Formula; Symmetry; System; Theory; Remark; Result
Pt(001) on Ti-ended CaTiO3(010) (orthorhombic perovskite structure); -; -; r2SCAN+rVV10 with HSE06 band edges; -; Schottky barrier Φn 1.23 eV
Ga7AlP8; F-43m; P on Ga's site, site 4a at 0 0 0, in the growth that favours it most; r2SCAN with HSE06 band edges; -; "defect formation energy at the valence band maximum (q = +2) -0.29 eV; defect formation energy at the valence band maximum (q = +1) 0.66 eV; defect formation energy at the valence band maximum (q = 0) 1.96 eV; defect formation energy at the valence band maximum (q = -1) 3.91 eV; defect formation energy at the valence band maximum (q = -2) 6.25 eV"
monoclinic C5FeO5; C2/c; at 6 GPa; HSE06+BSE; -; lowest bright exciton energy 2.862 eV
tetragonal palladium selenide Pd4Se; P-421c; -3% biaxial strain in the (001) plane, other dimensions held; PET-OMat-S (machine-learned potential); -; lowest zone-center optical phonon frequency (negative if imaginary) 69.85 1/cm
triclinic C20H30Li2N2O12; P-1; -; r2SCAN+rVV10; -; "average atomic basin volume of lithium from Bader analysis 3.1 Å3; average atomic basin volume of carbon from Bader analysis 10.3 Å3; average atomic basin volume of oxygen from Bader analysis 18.5 Å3; average atomic basin volume of nitrogen from Bader analysis 12.2 Å3; average atomic basin volume of hydrogen from Bader analysis 3.8 Å3"
tetragonal Zn4SiGeO8; I-4; -; DFT-r2SCAN; -; "onset energy of strong light absorption (abs. coeff. 10/μm) 4.412 eV; reflectance (589 nm) 9.078 %; n(589 nm) 1.863; 589 nm extinction coefficient 0.000; n(193 nm) 1.925; 193 nm extinction coefficient 0.320"
orthorhombic PaBN; Cmcm; -; DFT-r2SCAN; -; atomic volume 12.1 Å3/atom
La2InGaO6; P21/c; -; DFT-r2SCAN; -; "B/G 2.36; longitudinal acoustic velocity 6.08 km s⁻¹; vt 3.17 km s⁻¹; Debye-averaged speed of sound 3.54 km s⁻¹; Debye temperature (ΘD) 449 K; lower limit of lattice thermal conductivity 1.3 W/m-K"
hexagonal NbCo5 intermetallic; P-62m; -; DFT-r2SCAN; -; magnetic moment per atom 1.03 μB per atom
cubic Y2Ti2O7 (100) with a B2 TiTc (100) overlayer; -; -; r2SCAN+rVV10; -; "shortest nearest-neighbor distance across the interface 2.10 Å; interface dipole potential step ΔV 0.74 eV"
cubic cesium barium cadmium iodide Cs2BaCdI6; Fm-3m; -; r2SCAN+rVV10; -; calculated electronic band gap 2.95 eV
trigonal zinc cobalt manganese fluoride ZnCoMnF6; P-31c; -; DFT-HSE06; -; "maximum magnitude of the atomic-sphere moment μ(Mn) 4.32 μB; maximum magnitude of the atomic-sphere moment μ(Co) 2.65 μB"
monoclinic silver indium fluoride AgInF4; P21/c; -; DFT-r2SCAN; -; "vibrational free energy at 50 K 40 meV atom⁻¹; vibrational free energy at 100 K 35 meV atom⁻¹; vibrational free energy at 200 K 16 meV atom⁻¹; vibrational free energy at 298 K -13 meV atom⁻¹; vibrational free energy at 600 K -143 meV atom⁻¹; vibrational free energy at 1000 K -373 meV atom⁻¹"
tetragonal Os2PO5; I41/amd; -; DFT-PBEsol; -; D(E) averaged from about 0.4 eV below to about 0.4 eV above EF 0.117 states/eV per atom
monoclinic ordered KI0.5Br1.5; C2/m; -; DFT-HSE06; doubtful; directional harmonic mean hole mass ⟨1/mh*⟩⁻¹ 2.498 m_0
ferroelectric orthorhombic hafnium dioxide; -; complex formed by a Zr-on-Hf substitution and the O self-interstitial; DFT-r2SCAN; the host may rearrange around Zr_Hf–O_i(+2); ε(+2/0) − Ev 0.07 eV
monoclinic Na2MgZrSeS3; C2/m; C2/m order with 50% unlike pairs; PET-OMAD-S (machine-learned potential); -; bulk modulus 49 GPa
tetragonal Zr4Pt intermetallic; I4/mmm; -; DFT-r2SCAN; -; "interband imaginary permittivity ε″ at 3 eV 14; interband imaginary permittivity ε″ at 5 eV 13"
orthorhombic calcium zinc hafnium sulfide Ca2ZnHfS5; Cmc21; -; r2SCAN shifted to the HSE06 gap; -; "n (E ∥ a, λ = 589 nm) 2.71; real part of the refractive index for E ∥ b at 589 nm 2.62; refractive index nc at 589 nm 2.57"
tetragonal CaMg6Y intermetallic; P4/mmm; -; DFT-HSE06; -; calculated electronic band gap 0.00 eV
cubic scandium tin oxide Sc6Sn2O(111) slab; Fm-3m; terminated by half a plane of O over Sc3Sn; DFT-r2SCAN; -; perpendicular relaxation of the outermost oxygen atoms away from the slab's central plane -0.43 Å
trigonal manganese protactinium rhenium oxide MnPaReO6; P-31c; -; r2SCAN+U; -; "Re–O nearest-neighbor distance 1.97 Å; Pa–O nearest-neighbor distance 2.19 Å; Mn–O nearest-neighbor distance 2.23 Å"
orthorhombic CaLa3Au2 intermetallic; Pmc21; -; DFT-r2SCAN; -; "CIELAB lightness 82; color coordinate a* -1; CIE 1976 b* coordinate 7; CIE 1976 a,b chroma 7"
monoclinic Cs2RbGe2Br7; C2/m; Fe-on-Ge substitution, in equilibrium with the phases into which the crystal would decompose; r2SCAN+rVV10 with HSE06 band edges; -; "defect formation energy at the valence band maximum (q = +1) 0.44 eV; defect formation energy at the valence band maximum (q = 0) 0.14 eV; defect formation energy at the valence band maximum (q = -1) 1.94 eV; defect formation energy at the valence band maximum (q = -2) 4.34 eV"